{"compound": "rocksalt germanium(II) telluride", "method": "GGA-PBE", "cell volume V [Å³]": 215.8, "number of atoms in the cell": 8}
{"compound": "Ba₂Pt₃AuSn₄", "space_group": "P4̄m2", "method": "HSE", "cell volume V (10 atoms) [Å³]": 245.5}
{"compound": "LuAgHg₂", "space_group": "Fm3̄m", "method": "r²SCAN", "cell volume V (16 atoms) [Å³]": 336.6}
{"compound": "Cd₂TeS", "space_group": "I4̄2d", "method": "r2SCAN+rVV10", "cell volume V [Å³]": 470.9, "number of formula units Z": 4}
{"compound": "Cd₄Ga₂O₇", "space_group": "P6₃/mmc", "method": "GGA-PBEsol", "cell volume V (Z = 2) [Å³]": 353.7, "volume per atom [Å³]": 13.60}
{"compound": "Hg₄SSe₂Te", "space_group": "P4̄m2", "method": "HISS+SOC", "cell volume V [Å³]": 232.0, "number of atoms in the cell": 8, "volume per atom [Å³]": 29.00}
{"compound": "ErRe₂SiC", "space_group": "Cmcm", "method": "r²SCAN", "cell volume V [Å³]": 306.2, "number of formula units Z": 4}
{"compound": "Na2ZnBr2I2", "space_group": "P1", "method": "PET-MAD-S 1.6 (machine-learned potential)", "remark": "doubtful: it relaxed to a cell whose proportions differ from the given one's by over 8%", "cell volume V (7 atoms) [Å³]": 256.5}
{"compound": "Cd₄Pd₆SnPb", "space_group": "C2/m", "method": "PET-OMat-S (machine-learned potential)", "cell volume V (Z = 2) [Å³]": 438.0, "volume per atom [Å³]": 18.25}
{"compound": "HfZrSiO₆", "space_group": "I4mm", "method": "MACE-MPA-0 (machine-learned potential)", "cell volume V (Z = 2) [Å³]": 182.0}
{"compound": "quadruple perovskite YCu₃Fe₄O₁₂", "space_group": "Im3̄", "method": "r2SCAN+U", "cell volume V (Z = 2) [Å³]": 399.6}
{"compound": "Si₂N₂O (disilicon dinitride oxide)", "space_group": "Cmc2₁", "method": "GGA-PBE", "cell volume V [Å³]": 243.5, "number of atoms in the cell": 20}
{"compound": "SrB₄O₇ (strontium tetraborate)", "space_group": "Pmn2₁", "method": "LAK", "cell volume V (Z = 2) [Å³]": 204.0}
{"compound": "YTeS", "space_group": "Cmcm", "method": "r2SCAN+rVV10", "cell volume V (12 atoms) [Å³]": 348.2}
{"compound": "CdTi₂Mo", "space_group": "P4/mmm", "method": "r²SCAN", "cell volume V [Å³]": 68.98, "number of atoms in the cell": 4}
{"compound": "PbSi7", "space_group": "P3m1", "method": "DFT-LDA", "cell volume V [Å³]": 174.2, "number of formula units Z": 1, "volume per atom [Å³]": 21.77}
{"compound": "PbAl₂ZrO₆", "space_group": "R32", "method": "GGA-PBEsol", "cell volume V (hexagonal axes) [Å³]": 312.5, "number of atoms in the cell": 30}
{"compound": "Na₂CaRuO₄", "space_group": "Imma", "method": "r²SCAN", "cell volume V [Å³]": 382.4, "number of atoms in the cell": 32}
{"compound": "ScAg₃Zn₈", "space_group": "P3m1", "method": "DFT-LDA", "cell volume V (12 atoms) [Å³]": 173.4}
{"compound": "SrCuTe₂", "space_group": "Cmcm", "method": "MACE-MPA-0 (machine-learned potential)", "cell volume V [Å³]": 522.0, "number of formula units Z": 4}
{"compound": "TiNi4Ge", "space_group": "C2/m", "method": "r²SCAN", "cell volume V (Z = 2) [Å³]": 139.7}
{"compound": "La₈Au₂In", "space_group": "C2/m", "method": "r²SCAN", "cell volume V (Z = 2) [Å³]": 731.5}
{"compound": "HfAuAl", "space_group": "F4̄3m", "method": "rev-vdW-DF2", "cell volume V [Å³]": 244.2, "number of atoms in the cell": 12}
{"compound": "MgIn₂Ge₂", "space_group": "P3̄m1", "method": "r²SCAN", "cell volume V (Z = 1) [Å³]": 117.0}